crystal & symmetry & theory & result \\
\hline
Ta2AgPd3 & Pm & DFT-PBEsol & unit cell volume 93.85 Å³; number of atoms in the cell 6 \\
Si$_{2}$SrTi & #26 & DFT-PBE & unit cell volume 180.8 Å³; number of atoms in the cell 8 \\
As$_{2}$InLiSr & #156 & DFT-r2SCAN & unit cell volume (5 atoms) 125.1 Å³; volume per atom 25.02 Å³ \\
LaY2Co2B2N3 & I4/mmm & DFT-r2SCAN & unit cell volume (Z = 2) 254.2 Å³; volume per atom 12.71 Å³ \\
Cu$_{5}$Hf$_{3}$ & #123 & DFT-PBEsol & unit cell volume (8 atoms) 119.9 Å³ \\
CdHgS$_{2}$ & #33 & DFT-PBEsol & unit cell volume 400.4 Å³; number of atoms in the cell 16 \\
B$_{2}$O$_{3}$ & #43 & r²SCAN+rVV10 & unit cell volume 1529 Å³; number of formula units Z 24; volume per atom 12.74 Å³ \\
blue gold (AuIn$_{2}$) & - & HSEsol & unit cell volume (Z = 4) 274.4 Å³; volume per atom 22.87 Å³ \\
CuSi$_{2}$V & #194 & DFT-r2SCAN & unit cell volume 101.8 Å³; number of formula units Z 2 \\
cubic Laves phase Al$_{2}$La & - & DFT-r2SCAN & unit cell volume 537.0 Å³; number of formula units Z 8 \\
Ca4TaNbN6 & C2 & r²SCAN+rVV10 & unit cell volume 365.4 Å³; number of formula units Z 2 \\
AgAuO2 & P21/c & DFT-HSE06 & unit cell volume (8 atoms) 118.2 Å³ \\
In3GaN4 & Amm2 & DFT-PBEsol & unit cell volume 230.7 Å³; number of formula units Z 2 \\
KSTeY & #160 & DFT-HSE06 & unit cell volume (hexagonal axes, 12 atoms) 364.7 Å³ \\
CN$_{2}$Zn & #166 & DFT-PBEsol & unit cell volume (hexagonal axes) 125.7 Å³; number of formula units Z 3; volume per atom 10.48 Å³ \\
Al$_{3}$F$_{12}$Y & #229 & DFT-PBEsol & unit cell volume (32 atoms) 443.8 Å³ \\
In$_{2}$O$_{6}$SiSn & #157 & MACE-MPA-0 (machine-learned potential) & unit cell volume 164.0 Å³; number of formula units Z 1 \\
NiSiV & #12 & DFT-HSE06 & unit cell volume (12 atoms) 144.5 Å³ \\
Ga4AlP4As & R3m & GFN1-xTB (tight binding) & unit cell volume (hexagonal axes) 674.3 Å³; number of formula units Z 3; volume per atom 22.48 Å³ \\
CoPtPd2Ni4 & P4mm & EAM (force field) & unit cell volume 98.60 Å³; number of formula units Z 1; volume per atom 12.33 Å³ \\
Al$_{8}$Fe$_{4}$Sr & #139 & DFT-r2SCAN & unit cell volume 399.1 Å³; number of formula units Z 2; volume per atom 15.35 Å³ \\
FeNPTh & #129 & DFT-r2SCAN & unit cell volume (8 atoms) 136.4 Å³ \\
Al$_{3}$As$_{3}$GaP & #160 & GFN1-xTB (tight binding) & unit cell volume (hexagonal axes) 527.0 Å³; number of atoms in the cell 24 \\
NaAlSi & P-6m2 & DFT-r2SCAN & unit cell volume (Z = 1) 71.83 Å³ \\
B$_{3}$KO$_{9}$Zn$_{4}$ & #13 & vdW-DF2 & unit cell volume 459.7 Å³; number of formula units Z 2 \\
AsCaRb & #194 & DFT-r2SCAN & unit cell volume 212.6 Å³; number of atoms in the cell 6 \\
LiSc$_{7}$Zn$_{8}$ & #221 & DFT-r2SCAN & unit cell volume 289.1 Å³; number of atoms in the cell 16 \\
Ge$_{3}$Se$_{2}$SnTe$_{2}$ & #12 & MACE-MPA-0 (machine-learned potential) & unit cell volume 416.3 Å³; number of formula units Z 2 \\
L10 FePt & #123 & MACE-MPA-0 (machine-learned potential) & unit cell volume (Z = 1) 28.16 Å³; volume per atom 14.08 Å³ \\
PdSe & #166 & vdW-DF3-opt2 & unit cell volume (hexagonal axes) 233.3 Å³; number of formula units Z 6; volume per atom 19.44 Å³ \\
F$_{3}$In$_{3}$O$_{3}$W & #146 & DFT (LDA) & unit cell volume (hexagonal axes) 479.3 Å³; number of atoms in the cell 30; volume per atom 15.98 Å³ \\
RbRhS$_{2}$ & #160 & vdW-DF2 & unit cell volume (hexagonal axes) 282.0 Å³; number of formula units Z 3; volume per atom 23.50 Å³ \\